Calculated properties

Within r2SCAN, SrRhF₆ (P-1, No. 2) is found to have an E_hull of 0.0 meV/atom, a cohesive energy Ec of 4.28 eV per atom and a D_calc of 4.97 g/cm^3.
Ac₂PtO₄ (Cmce, No. 64) was studied in r2SCAN, where its electron density-of-states effective mass equals 4.9 m_0, its 300 K effective density of conduction-band states NC equals 2.7e+20 cm^-3, its gap to the next-higher conduction band equals 1.96 eV, its effective mass of holes equals 1.7 m_0, its hole DOS effective mass equals 8.0 m_0 and its effective density of states in the valence band at 300 K equals 5.7e+20 cm^-3.